Calculations on Ba3MgGe2 [Ibam] with r²SCAN yield an elastic constant (C11) of 40.4 GPa, an elastic constant (C12) of 21.8 GPa, an elastic constant (C13) of 8.1 GPa, an elastic constant (C22) of 45.9 GPa, an elastic constant (C23) of 22.2 GPa and an elastic constant (C33) of 46.7 GPa.
Calculations on orthorhombic AgK$_{2}$CsCl$_{4}$ [Cmcm] with r2SCAN+rVV10 yield a field gradient Vzz (Cs) of -0.74 ×10²¹ V/m², a field gradient's asymmetry (Cs) of 0.00, a quadrupole coupling size (Cs) of 0.061 MHz, a highest NQR line (Cs) of 0.013 MHz, a field gradient Vzz (K) of 0.68 ×10²¹ V/m² and a field gradient's asymmetry (K) of 0.29.
Calculations on hexagonal Al$_{2}$CrZr$_{6}$ [P$\bar{6}$2m] with r²SCAN yield an energy of formation of -0.20 eV/atom.
With r2SCAN+U, we obtain for Sr2BiPuO6 [C2/m] a net moment of 0.00 μB/atom.
Calculations on electrons in the conduction band of trigonal PrLi$_{3}$Sb$_{2}$ [P$\bar{3}$m1] with r2SCAN+SOC (remark: The undoped crystal's own electrons and holes change the coefficient by 10 μV/K or more up to 10²⁰ per cm³ at 300 K, up to 10²⁰ at 600 K and up to 10²⁰ at 900 K, and the second set's often at heavier doping and lower temperature too. Those values hang on the overlap, and on giving electrons and holes the same relaxation time. r2SCAN can close a real gap. In the DFT code and without spin-orbit coupling, HSE06 gives these bands a gap of 0.07 eV) yield a highest power factor over relaxation time (300 K) of 8.8 ×10¹⁰ W/(m K² s), a highest power factor over relaxation time (600 K) of 31 ×10¹⁰ W/(m K² s) and a highest power factor over relaxation time (900 K) of 59 ×10¹⁰ W/(m K² s).
With r²SCAN, we obtain for tetragonal NaSbBr$_{2}$F$_{4}$ [P4$_{2}$/m] an energy above hull of 25 meV/atom, a cohesive energy of 3.29 eV/atom, a density of 3.66 g/cm³ and a formation energy with spin-orbit coupling of -2.062 eV/atom.
Calculations on triclinic WAl$_{6}$O$_{12}$ [P1] with Boltzmann equation in r2SCAN yield a share of the lattice thermal conductivity that is tunnelling between modes at 300 K by the Boltzmann equation in r2SCAN of 6.09 %, a ratio of the best direction's lattice thermal conductivity to the worst's at 300 K by the Boltzmann equation in r2SCAN of 1.33, a lattice thermal conductivity in r2SCAN at 300 K in the worst direction of 7.40 W/(m K), a mean width of the phonons, as a share of their frequency, at 300 K by the Boltzmann equation in r2SCAN of 1.19 % and a mean lattice thermal conductivity at 300 K by the Boltzmann equation in r2SCAN of 8.96 W/(m K).
Calculations on the (0001) surface of Ti2ZnC [P63/mmc] (ending in Ti over C) with r²SCAN yield a work function of 4.76 eV.